| crystal | space group | case | theory | result |
|---|---|---|---|---|
| Ta4TlLi4Cs7O16 | P1, no. 1 | - | r²SCANh, of the electrons alone, at long wavelengths | birefringence 0.023; refr. index 1.696 |
| TiAuB | Cmcm | - | DFT-r2SCAN | modulus of rigidity (G) 114 GPa; Young's modulus (Y) 288 GPa; Poisson ratio 0.26; ρ_calc 11.2 g/cm3; bulk modulus of elasticity 198 GPa; elastic anisotropy (universal index) 0.91 |
| Pd2CaO4 | I4_1/a, no. 88 | - | DFT-r2SCAN | electron occupation of the 4d subshell per palladium atom 8.2; palladium 4d band centre (filled states only, Fermi level at zero) -3.19 eV; electron occupation of the 2p subshell per oxygen atom 4.9; oxygen 2p band centre (filled states only, Fermi level at zero) -3.08 eV |
| ordered Ba0.5Sr0.5FeCoP2 | C222, no. 21 | SL with (m, n) = (1, 1) | MACE-MPA-0 (machine-learned potential) | volume per atom 17.3 Å³ per atom |
| CaB4O7 | Pmn21 | - | DFT-HSE06 | calculated E_g 8.59 eV |
| BeCd4STe4 | R3m, no. 160 | - | PET-OMAD-S (machine-learned potential) | elastic stiffness constant C44 14.51 GPa; Poisson's ratio (Hill) 0.341; speed of sound (longitudinal, polycrystalline) 3.475 km/s; transverse elastic wave velocity in the polycrystal 1.707 km/s; Debye characteristic temperature from elastic data 184.2 K |
| TaRbS3 | P2_1/m, no. 11 | - | r²SCAN+rVV10 | formation energy from the elements -1.32 eV per atom |
| MnZrAs2 | P4/nmm, no. 129 | - | DFT-HSE06 | calculated E_g 0.00 eV |